DFT results

r2SCAN+U gives monoclinic LiSrCoF6 (No. 14) an elastic constant (C44) of 29.7 GPa, an elastic constant (C55) of 39.8 GPa, an elastic constant (C66) of 28.0 GPa, an elastic constant (C15) of 13.8 GPa, an elastic constant (C25) of -10.3 GPa and an elastic constant (C35) of 1.1 GPa. r2SCAN meta-GGA gives orthorhombic AgCuS (No. 63) an elastic constant (C11) of 120 GPa, an elastic constant (C12) of 69.0 GPa, an elastic constant (C13) of 29.4 GPa, an elastic constant (C22) of 103 GPa, an elastic constant (C23) of 22.1 GPa and an elastic constant (C33) of 53.8 GPa. r2SCAN meta-GGA predicts that monoclinic Sc2W3O12 (No. 13) has an elastic constant (C11) of 264 GPa, an elastic constant (C12) of 78.0 GPa, an elastic constant (C13) of 87.6 GPa, an elastic constant (C22) of 196 GPa, an elastic constant (C23) of 107 GPa and an elastic constant (C33) of 189 GPa. r2SCAN meta-GGA predicts that monoclinic ordered PdGe0.25Si0.75 (No. 6) has an elastic constant (C46) of -0.4 GPa. r2SCAN meta-GGA predicts that orthorhombic CaLaRhAu (No. 38) has an elastic constant (C44) of 23.3 GPa, an elastic constant (C55) of 25.9 GPa and an elastic constant (C66) of 30.1 GPa. r2SCAN meta-GGA gives monoclinic MgNb2Rh3Bi3 (No. 9) an elastic constant (C11) of 202 GPa, an elastic constant (C12) of 97.4 GPa, an elastic constant (C13) of 94.1 GPa, an elastic constant (C22) of 197 GPa, an elastic constant (C23) of 98.8 GPa and an elastic constant (C33) of 200 GPa. r2SCAN meta-GGA predicts that melilite-type Sm2Be2GeO7 has an elastic constant (C11) of 288 GPa, an elastic constant (C12) of 123 GPa, an elastic constant (C13) of 96.0 GPa, an elastic constant (C33) of 270 GPa, an elastic constant (C44) of 79.6 GPa and an elastic constant (C66) of 97.9 GPa. r2SCAN meta-GGA gives triclinic K4Nb2Si8O23 (No. 2) an elastic constant (C24) of -0.6 GPa, an elastic constant (C25) of 0.7 GPa, an elastic constant (C26) of -14.1 GPa, an elastic constant (C34) of 1.3 GPa, an elastic constant (C35) of -4.5 GPa and an elastic constant (C36) of -2.0 GPa. r2SCAN meta-GGA gives anhydrite III (CaSO4) (No. 181) an elastic constant (C11) of 110 GPa, an elastic constant (C12) of 38.5 GPa, an elastic constant (C13) of 37.9 GPa, an elastic constant (C33) of 152 GPa and an elastic constant (C44) of 33.9 GPa. r2SCAN+rVV10 gives InF (Pbcm) an elastic constant (C11) of 34.9 GPa, an elastic constant (C12) of 4.4 GPa, an elastic constant (C13) of 12.4 GPa, an elastic constant (C22) of 41.2 GPa, an elastic constant (C23) of 20.9 GPa and an elastic constant (C33) of 47.4 GPa. r2SCAN+rVV10 predicts that orthorhombic CuSiO3 (No. 51) has an elastic constant (C44) of 20.0 GPa, an elastic constant (C55) of 20.2 GPa and an elastic constant (C66) of 58.8 GPa. r2SCAN meta-GGA predicts that hexagonal CaAuSi (No. 187) has an elastic constant (C11) of 162 GPa, an elastic constant (C12) of 68.6 GPa, an elastic constant (C13) of 55.0 GPa, an elastic constant (C33) of 55.8 GPa and an elastic constant (C44) of 33.8 GPa. r2SCAN meta-GGA gives phi-Mn3Al10 an elastic constant (C11) of 209 GPa, an elastic constant (C12) of 68.9 GPa, an elastic constant (C13) of 48.6 GPa, an elastic constant (C33) of 179 GPa and an elastic constant (C44) of 72.8 GPa. r2SCAN meta-GGA gives triclinic Pd4Pt3P2 (No. 2) an elastic constant (C24) of 6.7 GPa, an elastic constant (C25) of -1.2 GPa, an elastic constant (C26) of 11.6 GPa, an elastic constant (C34) of 1.7 GPa, an elastic constant (C35) of -1.8 GPa and an elastic constant (C36) of 6.0 GPa. r2SCAN+U gives CdMn2O4 (I41/amd) an elastic constant (C11) of 241 GPa, an elastic constant (C12) of 67.0 GPa, an elastic constant (C13) of 105 GPa, an elastic constant (C33) of 160 GPa, an elastic constant (C44) of 48.3 GPa and an elastic constant (C66) of 13.1 GPa. r2SCAN+U predicts that orthorhombic KBaFeO3 (No. 64) has an elastic constant (C44) of 23.4 GPa, an elastic constant (C55) of 17.3 GPa and an elastic constant (C66) of 16.5 GPa.